Compound  Space group  Functional  Remark  Total spin moment [μB/formula unit]
indium gallium neptunium iodide (InGa₂NpI₆)  R3, No. 146  r2SCAN+U  -  4.0
cesium potassium scandium fluoride (Cs₂KScF₆)  Fm3̄m, No. 225  r2SCAN0  -  0.00
scandium tantalum nitride (Sc₄Ta₃N₅)  P3̄m1, No. 164  r²SCAN  -  0.00
intermetallic Nb₂MnPd₉  P4/mmm, No. 123  HSE  other calculations of this phase find no net moment  5.29